Calculated properties

With HSE06, we obtain for B2 OsTi in #221 a unit-cell volume (2 atoms) of 29.00 Å³ and a volume per atom of 14.50 Å³.
With r2SCAN, we obtain for LiCa2Mn2P3 in P63/mmc a unit-cell volume of 312.0 Å³ and a number of atoms in the cell of 16.
Calculations on In2Ga2SSe3 in Cm with LDA yield a unit-cell volume of 401.1 Å³ and a number of atoms in the cell of 16.
Calculations on LiNi2 in #74 with MACE-MPA-0 (machine-learned potential) yield a unit-cell volume (12 atoms) of 130.8 Å³.
With r2SCAN+SOC, we obtain for CuPt in #221 a unit-cell volume of 26.73 Å³, a number of formula units Z of 1 and a volume per atom of 13.36 Å³.
Calculations on Nb2Mo3Si in Cmmm with HISS yield a unit-cell volume (12 atoms) of 187.0 Å³ and a volume per atom of 15.58 Å³.
With HSE06, we obtain for CoRuY4 in #97 a unit-cell volume of 287.1 Å³, a number of atoms in the cell of 12 and a volume per atom of 23.92 Å³.
With PBE, we obtain for KPF6 in R-3m a unit-cell volume (hexagonal axes) of 350.9 Å³, a number of formula units Z of 3 and a volume per atom of 14.62 Å³.
Calculations on AlCuLuZn in #216 with r2SCAN yield a unit-cell volume of 260.5 Å³ and a number of atoms in the cell of 16.
Calculations on FeIn2S4 in #121 with PET-OMat-S (machine-learned potential) yield a unit-cell volume of 350.5 Å³ and a number of formula units Z of 2.
With r2SCAN+rVV10, we obtain for 1T-Se2V in #164 a unit-cell volume of 61.57 Å³ and a number of formula units Z of 1.
Calculations on BaP2Pd2 in #123 with MACE-MPA-0 (machine-learned potential) yield a unit-cell volume of 105.8 Å³ and a number of atoms in the cell of 5.
Calculations on CrF5 in #15 with r2SCAN+U+rVV10 yield a unit-cell volume (Z = 4) of 284.6 Å³.
Calculations on Ir7Lu4OsSc4 in #215 with PBEsol yield a unit-cell volume of 274.4 Å³ and a number of formula units Z of 1.
Calculations on wulfenite (PbMoO4) in I41/a with r2SCAN yield a unit-cell volume of 359.0 Å³ and a number of formula units Z of 4.
With r2SCAN, we obtain for marcasite-type RuAs2 in Pnnm a unit-cell volume (Z = 2) of 101.2 Å³.